Task: estimate the DFT (PBE) result for orthorhombic platinum silicide (#62).
Answer: cell volume V (8 atoms) 123.1 Å³ and volume per atom 15.39 Å³

Task: estimate the r²SCAN+rVV10 result for wurtz-stannite MgCu₂SiSe₄.
Answer: unit-cell volume (Z = 2) 346.9 Å³

Task: estimate the r²SCAN+rVV10 result for PuBiNa₂Se₄ (#10).
Answer: cell volume (8 atoms) 211.4 Å³

Q: What does r²SCAN+rVV10 give for C15H19AuClN3O (P-1)?
A: The unit cell volume is 732.8 Å³, the number of atoms in the cell is 80 and the volume per atom is 9.160 Å³.

Q: What does r2SCAN meta-GGA give for InMoNb₂ (#123)?
A: The unit-cell volume is 72.76 Å³, the number of formula units Z is 1 and the volume per atom is 18.19 Å³.

Task: estimate the DFT-LDA result for BaGeC (#63).
Answer: volume of the unit cell 1116 Å³ and number of atoms in the cell 48

Task: estimate the r2SCAN meta-GGA result for Sc₂SbSe (#166).
Answer: volume of the unit cell (hexagonal axes, 12 atoms) 274.2 Å³

Q: What does DFT (PBEsol) give for Cs2Pt2NiSe4 (Fmmm)?
A: The unit cell volume (36 atoms) is 1011 Å³ and the volume per atom is 28.07 Å³.

Q: What does r2SCAN meta-GGA give for CoLaN₃ (#12)?
A: The unit cell volume is 314.2 Å³ and the number of formula units Z is 4.

Q: What does r²SCAN+rVV10 give for PbReO4I (P3m1)?
A: The volume of the conventional unit cell (Z = 2) is 343.3 Å³.

Q: What does MS2 give for SmCrO3 (Pnma)?
A: The unit-cell volume is 224.0 Å³ and the number of formula units Z is 4.

Q: What does PET-OMat-S+D3(BJ) (machine-learned potential) give for ZnK₄Sb₂ (#166)?
A: The unit-cell volume (hexagonal axes, 21 atoms) is 864.0 Å³.

Q: What does MACE-MPA-0 (machine-learned potential) give for Ga₂CrMn₃ (#38)?
A: The unit cell volume (Z = 2) is 149.4 Å³.

Task: estimate the DFT (PBE) result for quartz-type BPO4 (P3121).
Answer: unit cell volume (18 atoms) 180.0 Å³

Task: estimate the rVV10 result for SnGe₃S₄Se₄ (#16).
Answer: unit cell volume 341.4 Å³, number of atoms in the cell 12 and volume per atom 28.45 Å³

Task: estimate the HSE06+D3 result for β-GaSe (P63/mmc).
Answer: unit cell volume (8 atoms) 189.4 Å³ and volume per atom 23.68 Å³

Q: What does HSE06+D3 give for MgI₂ (magnesium iodide) (#166)?
A: The unit-cell volume (hexagonal axes, Z = 3) is 318.2 Å³ and the volume per atom is 35.36 Å³.

Task: estimate the DFT (PBEsol) result for ZrHfSe4 (P-4m2).
Answer: cell volume 138.6 Å³ and number of atoms in the cell 6

Q: What does CHGNet 0.3.0 (machine-learned potential) give for Np (neptunium) (#62)?
A: The conventional cell volume (8 atoms) is 147.6 Å³.

Task: estimate the HSE06 hybrid DFT result for AlLiCs₂H₆ (#225).
Answer: conventional cell volume 598.4 Å³ and number of formula units Z 4

Task: estimate the DFT-LDA result for VPt3 (Pm-3m).
Answer: unit cell volume 56.76 Å³ and number of atoms in the cell 4

Task: estimate the r2SCAN meta-GGA result for ClO₂F (chloryl fluoride) (#19).
Answer: unit cell volume (Z = 4) 261.0 Å³

Task: estimate the r2SCAN meta-GGA result for AlUGe₂ (#123).
Answer: cell volume V (Z = 1) 75.96 Å³

Q: What does rVV10 give for Pt3TeS2Se3 (Cm)?
A: The conventional cell volume (18 atoms) is 392.6 Å³.